First-principles data

amorphous Ga29Ge26Te45; r2SCAN with HSE06's shift (remark: a learned potential made the glass); refractive index at 1550 nm: 4.021
Ge<sub>43</sub>Si<sub>17</sub>Se<sub>40</sub> glass; r2SCAN with HSE06's shift (remark: a learned potential made the glass); refractive index at 1550 nm: 3.626
Ge<sub>46</sub>Si<sub>17</sub>Se<sub>37</sub> glass; r2SCAN with HSE06's shift (remark: a learned potential made the glass); refractive index at 1550 nm: 3.770